At the r2SCAN+D3(BJ) level, a sheet of diindium pentatelluride(II) (C2/c) (1 layer) (remark: doubtful: the cells may differ in a second way, such as a distortion that only some of them made, so their differences needn't come from the stated change) shows a cleaving energy of 0.30 J/m^2.